Calculated properties

Compound; Symmetry; Functional; Remark; Result
CsTiBO4; P63mc; r²SCAN; -; unit cell volume (14 atoms) 216.4 Å³
MgAg4P2; No. 166; r²SCAN; -; "unit-cell volume (hexagonal axes) 369.0 Å³; number of atoms in the cell 21"
body-centered cubic Mo; -; optB88-vdW; -; unit cell volume (2 atoms) 31.90 Å³
Cd2MgS2Te; No. 44; HSE; -; "cell volume V 332.5 Å³; number of formula units Z 2; volume per atom 27.71 Å³"
BaRhPb3; I4mm; LDA; -; volume of the conventional unit cell (10 atoms) 275.9 Å³
ordered Hf0.5Zr0.5O2; No. 115; BLYP; -; unit cell volume (6 atoms) 71.59 Å³
Ti2Be2CN2; R-3m; r2SCAN+rVV10; -; "conventional cell volume (hexagonal axes) 175.1 Å³; number of atoms in the cell 21"
2H-PbI2; -; rev-vdW-DF2; -; unit cell volume (Z = 1) 127.3 Å³
HgTlAs; No. 62; r2SCAN+rVV10; -; "unit cell volume (Z = 4) 304.3 Å³; volume per atom 25.36 Å³"
YScN2; No. 123; GGA-PBE; -; "unit cell volume 52.96 Å³; number of atoms in the cell 4; volume per atom 13.24 Å³"
NpMn2Ge2; No. 139; LDA; not the ground state; "unit cell volume 154.0 Å³; number of formula units Z 2"
CdSn3O4; Cm; GGA-PBE; -; "volume of the unit cell 291.8 Å³; number of formula units Z 2"
BaEu2SiO5; I4/mcm; r²SCAN; -; volume of the conventional unit cell (36 atoms) 527.4 Å³
Ta3NbW2Ru2; Pmm2; r²SCAN; -; "cell volume V 130.3 Å³; number of atoms in the cell 8"
Sr3CaS3O; Amm2; GGA-PBEsol; -; "unit cell volume 380.6 Å³; number of atoms in the cell 16; volume per atom 23.79 Å³"
CrGe2; No. 180; GGA-PBEsol; -; "volume of the unit cell 121.2 Å³; number of atoms in the cell 9"
Cr3Os; Pm-3n; GGA-PBE; -; cell volume V (Z = 2) 99.91 Å³
CsKPtCl3Br3; No. 160; GGA-PBE; -; "volume of the unit cell (hexagonal axes, Z = 3) 898.4 Å³; volume per atom 33.27 Å³"
ordered Mg0.5Cd0.5Ge2; No. 10; LDA; -; cell volume (6 atoms) 126.0 Å³
rocksalt ZrC; -; MACE-MPA-0 (machine-learned potential); -; conventional cell volume (8 atoms) 105.8 Å³
CuNiCoFeO4; Pbca; r2SCAN+U; -; "conventional cell volume 667.5 Å³; number of formula units Z 8; volume per atom 10.43 Å³"
In5N3P2; No. 160; r²SCAN; -; "unit-cell volume (hexagonal axes) 578.0 Å³; number of formula units Z 3"
Al5P3As2; R3m; vdW-DF-C09; -; "unit cell volume (hexagonal axes) 655.1 Å³; number of formula units Z 3; volume per atom 21.84 Å³"
Ta2V2Si4SbP3; No. 107; SevenNet-0 (machine-learned potential); -; "cell volume V 363.0 Å³; number of formula units Z 2"